Computed values

| compound | space group | case | theory | result |
|---|---|---|---|---|
| ZrAgAl2 | P4/mmm | - | r²SCAN | Vzz at the Zr nucleus 0.28 ×10²¹ V/m²; η of the EFG at Zr 0.00; unsigned quadrupole coupling constant (QCC) of Zr 1.19 MHz; highest nuclear quadrupole resonance frequency of zirconium 0.357 MHz; Vzz at the Ag nucleus 7.44 ×10²¹ V/m²; η of the EFG at Ag 0.00 |
| ordered Cs0.5Rb0.5FeCl4 | C2/m | - | HSE | highest Fe on-site moment magnitude within atom-centered spheres 3.94 μB; highest Cl on-site moment magnitude within atom-centered spheres 0.14 μB |
| ordered In0.2Al0.8P0.6As0.4 | R3m | at 3 GPa | r²SCAN | lowest zone-center optical phonon frequency (negative if imaginary) 48.41 cm⁻¹; direction-averaged optical dielectric constant 7.988; long-wavelength index of refraction (isotropic average) 2.826; double refraction (ne − no) 0.023 |
| K2RbSc3Te6 | Cm | - | r²SCAN | volume 33.4 Å3/atom |